{"formula": "tetragonal BaNiSi3", "sg": "I4mm", "xc": "DFT-r2SCAN", "electric field gradient (EFG) Vzz at barium nuclei [×10²¹ V/m²]": 3.41, "EFG asymmetry parameter η at the Ba site": 0.00, "unsigned quadrupole coupling constant (QCC) of Ba [MHz]": 19.5, "highest NQR transition frequency for Ba [MHz]": 9.74, "electric field gradient (EFG) Vzz at nickel nuclei [×10²¹ V/m²]": -1.08, "EFG asymmetry parameter η at the Ni site": 0.00}
{"formula": "rhombohedral SrNbF6", "sg": "R-3m", "xc": "DFT-r2SCAN", "electric field gradient (EFG) Vzz at strontium nuclei [×10²¹ V/m²]": 0.58, "EFG asymmetry parameter η at the Sr site": 0.00, "unsigned quadrupole coupling constant (QCC) of Sr [MHz]": 4.28, "highest NQR transition frequency for Sr [MHz]": 0.713, "electric field gradient (EFG) Vzz at niobium nuclei [×10²¹ V/m²]": -13.7, "EFG asymmetry parameter η at the Nb site": 0.00}
{"formula": "Pd3Cd2In", "sg": "Cmmm", "xc": "DFT-r2SCAN", "electric field gradient (EFG) Vzz at cadmium nuclei [×10²¹ V/m²]": -0.61, "EFG asymmetry parameter η at the Cd site": 0.82, "electric field gradient (EFG) Vzz at indium nuclei [×10²¹ V/m²]": -1.98, "EFG asymmetry parameter η at the In site": 0.20, "unsigned quadrupole coupling constant (QCC) of In [MHz]": 36.9, "highest NQR transition frequency for In [MHz]": 6.13}
{"formula": "triclinic AgBrF5", "sg": "P-1", "xc": "r2SCAN+rVV10", "electric field gradient (EFG) Vzz at bromine nuclei [×10²¹ V/m²]": -158, "EFG asymmetry parameter η at the Br site": 0.02, "unsigned quadrupole coupling constant (QCC) of Br [MHz]": 1181, "highest NQR transition frequency for Br [MHz]": 590}
{"formula": "tetragonal AuGa2Te4", "sg": "P-42m", "xc": "r2SCAN+rVV10", "electric field gradient (EFG) Vzz at gallium nuclei [×10²¹ V/m²]": 1.40, "EFG asymmetry parameter η at the Ga site": 0.21, "unsigned quadrupole coupling constant (QCC) of Ga [MHz]": 5.78, "highest NQR transition frequency for Ga [MHz]": 2.91, "electric field gradient (EFG) Vzz at tellurium nuclei [×10²¹ V/m²]": -16.6, "EFG asymmetry parameter η at the Te site": 0.57}
{"formula": "orthorhombic LaAu3Al2", "sg": "Cmcm", "xc": "DFT-r2SCAN", "electric field gradient (EFG) Vzz at lanthanum nuclei [×10²¹ V/m²]": 3.77, "EFG asymmetry parameter η at the La site": 0.89, "unsigned quadrupole coupling constant (QCC) of La [MHz]": 18.8, "highest NQR transition frequency for La [MHz]": 3.69, "electric field gradient (EFG) Vzz at aluminum nuclei [×10²¹ V/m²]": 1.55, "EFG asymmetry parameter η at the Al site": 0.62}
{"formula": "TaMoIrPt", "sg": "Pmmm", "xc": "DFT-r2SCAN", "electric field gradient (EFG) Vzz at tantalum nuclei [×10²¹ V/m²]": -4.13, "unsigned quadrupole coupling constant (QCC) of Ta [MHz]": 317, "highest NQR transition frequency for Ta [MHz]": 62.0}
{"formula": "orthorhombic SrRh6Sn6", "sg": "Immm", "xc": "DFT-r2SCAN", "electric field gradient (EFG) Vzz at strontium nuclei [×10²¹ V/m²]": -3.85, "EFG asymmetry parameter η at the Sr site": 0.02, "unsigned quadrupole coupling constant (QCC) of Sr [MHz]": 28.4, "highest NQR transition frequency for Sr [MHz]": 4.73}
{"formula": "tetragonal Ba5Er8Zn4O21", "sg": "I4/m", "xc": "DFT-r2SCAN", "electric field gradient (EFG) Vzz at zinc nuclei [×10²¹ V/m²]": 3.93, "EFG asymmetry parameter η at the Zn site": 0.30, "unsigned quadrupole coupling constant (QCC) of Zn [MHz]": 11.6, "highest NQR transition frequency for Zn [MHz]": 3.42}
{"formula": "orthorhombic Y2NiRhAl", "sg": "Imm2", "xc": "DFT-r2SCAN", "electric field gradient (EFG) Vzz at rhodium nuclei [×10²¹ V/m²]": -11.4, "EFG asymmetry parameter η at the Rh site": 0.89, "electric field gradient (EFG) Vzz at aluminum nuclei [×10²¹ V/m²]": 2.76, "EFG asymmetry parameter η at the Al site": 0.69, "unsigned quadrupole coupling constant (QCC) of Al [MHz]": 9.79, "highest NQR transition frequency for Al [MHz]": 2.73}
{"formula": "tetragonal LiLa2Ir4Ge3", "sg": "P-4m2", "xc": "DFT-r2SCAN", "electric field gradient (EFG) Vzz at lithium nuclei [×10²¹ V/m²]": 0.05, "EFG asymmetry parameter η at the Li site": 0.00, "unsigned quadrupole coupling constant (QCC) of Li [MHz]": 0.046, "highest NQR transition frequency for Li [MHz]": 0.023, "electric field gradient (EFG) Vzz at lanthanum nuclei [×10²¹ V/m²]": -7.14}
{"formula": "trigonal KInZrCl6", "sg": "P-31c", "xc": "r2SCAN+rVV10", "electric field gradient (EFG) Vzz at potassium nuclei [×10²¹ V/m²]": 1.01, "EFG asymmetry parameter η at the K site": 0.00, "unsigned quadrupole coupling constant (QCC) of K [MHz]": 1.48, "highest NQR transition frequency for K [MHz]": 0.738, "electric field gradient (EFG) Vzz at indium nuclei [×10²¹ V/m²]": 2.09, "EFG asymmetry parameter η at the In site": 0.00}
{"formula": "tetragonal CoNi5Pt2", "sg": "I4/mmm", "xc": "DFT-r2SCAN", "electric field gradient (EFG) Vzz at cobalt nuclei [×10²¹ V/m²]": 3.17, "EFG asymmetry parameter η at the Co site": 0.00, "unsigned quadrupole coupling constant (QCC) of Co [MHz]": 32.2, "highest NQR transition frequency for Co [MHz]": 6.89}
{"formula": "tetragonal Ba2CaCu2", "sg": "P4/mbm", "xc": "DFT-r2SCAN", "electric field gradient (EFG) Vzz at barium nuclei [×10²¹ V/m²]": -4.82, "EFG asymmetry parameter η at the Ba site": 0.69, "unsigned quadrupole coupling constant (QCC) of Ba [MHz]": 27.5, "highest NQR transition frequency for Ba [MHz]": 14.8, "electric field gradient (EFG) Vzz at calcium nuclei [×10²¹ V/m²]": 0.28, "EFG asymmetry parameter η at the Ca site": 0.00}
{"formula": "monoclinic (NH4)2Cu(PO3F)2·2H2O", "sg": "C2/m", "xc": "r2SCAN+U+rVV10", "electric field gradient (EFG) Vzz at nitrogen nuclei [×10²¹ V/m²]": -0.88, "EFG asymmetry parameter η at the N site": 0.80, "unsigned quadrupole coupling constant (QCC) of N [MHz]": 0.436, "highest NQR transition frequency for N [MHz]": 0.415, "electric field gradient (EFG) Vzz at copper nuclei [×10²¹ V/m²]": -25.0, "EFG asymmetry parameter η at the Cu site": 0.06}
{"formula": "monoclinic SrNiSn", "sg": "C2/m", "xc": "DFT-r2SCAN", "electric field gradient (EFG) Vzz at strontium nuclei [×10²¹ V/m²]": -3.67, "EFG asymmetry parameter η at the Sr site": 0.09, "unsigned quadrupole coupling constant (QCC) of Sr [MHz]": 27.0, "highest NQR transition frequency for Sr [MHz]": 4.50, "electric field gradient (EFG) Vzz at nickel nuclei [×10²¹ V/m²]": -3.10, "EFG asymmetry parameter η at the Ni site": 0.85}
{"formula": "Mg2TaNbN4", "sg": "P2/m", "xc": "DFT-r2SCAN", "electric field gradient (EFG) Vzz at tantalum nuclei [×10²¹ V/m²]": -8.04, "EFG asymmetry parameter η at the Ta site": 0.03, "unsigned quadrupole coupling constant (QCC) of Ta [MHz]": 616, "highest NQR transition frequency for Ta [MHz]": 132, "electric field gradient (EFG) Vzz at niobium nuclei [×10²¹ V/m²]": -3.12, "EFG asymmetry parameter η at the Nb site": 0.04}
{"formula": "KSr2Cd2Sb3", "sg": "Pnma", "xc": "r2SCAN+rVV10", "electric field gradient (EFG) Vzz at potassium nuclei [×10²¹ V/m²]": 2.07, "EFG asymmetry parameter η at the K site": 0.48, "unsigned quadrupole coupling constant (QCC) of K [MHz]": 3.02, "highest NQR transition frequency for K [MHz]": 1.57}
{"formula": "cubic Sr2BiAlO6", "sg": "Fm-3m", "xc": "DFT-r2SCAN", "electric field gradient (EFG) Vzz at strontium nuclei [×10²¹ V/m²]": 0.00, "electric field gradient (EFG) Vzz at bismuth nuclei [×10²¹ V/m²]": 0.00, "electric field gradient (EFG) Vzz at aluminum nuclei [×10²¹ V/m²]": 0.00, "electric field gradient (EFG) Vzz at oxygen nuclei [×10²¹ V/m²]": 10.1, "EFG asymmetry parameter η at the O site": 0.00, "unsigned quadrupole coupling constant (QCC) of O [MHz]": 6.28}
{"formula": "monoclinic C6H5FN2O", "sg": "P21/c", "xc": "r2SCAN+rVV10", "electric field gradient (EFG) Vzz at oxygen nuclei [×10²¹ V/m²]": 19.4, "EFG asymmetry parameter η at the O site": 0.57, "unsigned quadrupole coupling constant (QCC) of O [MHz]": 12.0, "highest NQR transition frequency for O [MHz]": 3.41, "electric field gradient (EFG) Vzz at fluorine nuclei [×10²¹ V/m²]": 26.5, "EFG asymmetry parameter η at the F site": 0.20}
{"formula": "monoclinic C5H3NOS", "sg": "P21/c", "xc": "r2SCAN+rVV10", "electric field gradient (EFG) Vzz at oxygen nuclei [×10²¹ V/m²]": 15.2, "EFG asymmetry parameter η at the O site": 0.72, "unsigned quadrupole coupling constant (QCC) of O [MHz]": 9.40, "highest NQR transition frequency for O [MHz]": 2.60, "electric field gradient (EFG) Vzz at nitrogen nuclei [×10²¹ V/m²]": -6.54, "EFG asymmetry parameter η at the N site": 0.46}
{"formula": "orthorhombic LaCuSnS3", "sg": "Pnma", "xc": "DFT-r2SCAN", "electric field gradient (EFG) Vzz at lanthanum nuclei [×10²¹ V/m²]": -6.29, "EFG asymmetry parameter η at the La site": 0.92, "unsigned quadrupole coupling constant (QCC) of La [MHz]": 31.3, "highest NQR transition frequency for La [MHz]": 6.11, "electric field gradient (EFG) Vzz at copper nuclei [×10²¹ V/m²]": -2.02, "EFG asymmetry parameter η at the Cu site": 0.06}
{"formula": "trigonal RbCdUBr6", "sg": "P-31c", "xc": "r2SCAN+U", "electric field gradient (EFG) Vzz at bromine nuclei [×10²¹ V/m²]": -11.8, "EFG asymmetry parameter η at the Br site": 0.84, "unsigned quadrupole coupling constant (QCC) of Br [MHz]": 87.9, "highest NQR transition frequency for Br [MHz]": 48.9}
{"formula": "tetragonal CdThV2O8", "sg": "I-4m2", "xc": "DFT-r2SCAN", "electric field gradient (EFG) Vzz at cadmium nuclei [×10²¹ V/m²]": 4.52, "EFG asymmetry parameter η at the Cd site": 0.00, "electric field gradient (EFG) Vzz at thorium nuclei [×10²¹ V/m²]": 13.2, "EFG asymmetry parameter η at the Th site": 0.00, "unsigned quadrupole coupling constant (QCC) of Th [MHz]": 994, "highest NQR transition frequency for Th [MHz]": 298}
{"formula": "hexagonal La3AgSiS7", "sg": "P63", "xc": "DFT-r2SCAN", "electric field gradient (EFG) Vzz at silicon nuclei [×10²¹ V/m²]": -1.01, "EFG asymmetry parameter η at the Si site": 0.00}
{"formula": "monoclinic CaSn2Cl6", "sg": "P21/c", "xc": "r2SCAN+rVV10", "electric field gradient (EFG) Vzz at calcium nuclei [×10²¹ V/m²]": 2.36, "EFG asymmetry parameter η at the Ca site": 0.28, "unsigned quadrupole coupling constant (QCC) of Ca [MHz]": 2.33, "highest NQR transition frequency for Ca [MHz]": 0.496, "electric field gradient (EFG) Vzz at tin nuclei [×10²¹ V/m²]": -8.82, "EFG asymmetry parameter η at the Sn site": 0.12}
{"formula": "monoclinic In2TeSe2", "sg": "C2/m", "xc": "r2SCAN+rVV10", "electric field gradient (EFG) Vzz at tellurium nuclei [×10²¹ V/m²]": 16.4, "EFG asymmetry parameter η at the Te site": 0.27}
{"formula": "hexagonal Sc4ZnSnN2", "sg": "P-6m2", "xc": "DFT-r2SCAN", "electric field gradient (EFG) Vzz at nitrogen nuclei [×10²¹ V/m²]": 0.18, "EFG asymmetry parameter η at the N site": 0.00, "unsigned quadrupole coupling constant (QCC) of N [MHz]": 0.088, "highest NQR transition frequency for N [MHz]": 0.066}
{"formula": "tetragonal Fr3PaSe8", "sg": "I-42m", "xc": "r2SCAN+rVV10", "electric field gradient (EFG) Vzz at protactinium nuclei [×10²¹ V/m²]": -20.9, "EFG asymmetry parameter η at the Pa site": 0.00}
{"formula": "trigonal CsPbAsCl6", "sg": "P312", "xc": "r2SCAN+rVV10", "electric field gradient (EFG) Vzz at cesium nuclei [×10²¹ V/m²]": -4.07, "EFG asymmetry parameter η at the Cs site": 0.00, "unsigned quadrupole coupling constant (QCC) of Cs [MHz]": 0.338, "highest NQR transition frequency for Cs [MHz]": 0.072, "electric field gradient (EFG) Vzz at lead nuclei [×10²¹ V/m²]": 6.76, "EFG asymmetry parameter η at the Pb site": 0.00}
{"formula": "orthorhombic C6ON2S4F", "sg": "Cmc21", "xc": "r2SCAN+rVV10", "electric field gradient (EFG) Vzz at oxygen nuclei [×10²¹ V/m²]": -15.8, "EFG asymmetry parameter η at the O site": 0.16, "unsigned quadrupole coupling constant (QCC) of O [MHz]": 9.75, "highest NQR transition frequency for O [MHz]": 2.91, "electric field gradient (EFG) Vzz at fluorine nuclei [×10²¹ V/m²]": 27.8, "EFG asymmetry parameter η at the F site": 0.13}
{"formula": "monoclinic Cs2Mn3Cl8", "sg": "C2/m", "xc": "r2SCAN+U+rVV10", "electric field gradient (EFG) Vzz at cesium nuclei [×10²¹ V/m²]": -12.1, "EFG asymmetry parameter η at the Cs site": 0.29, "unsigned quadrupole coupling constant (QCC) of Cs [MHz]": 1.00, "highest NQR transition frequency for Cs [MHz]": 0.213}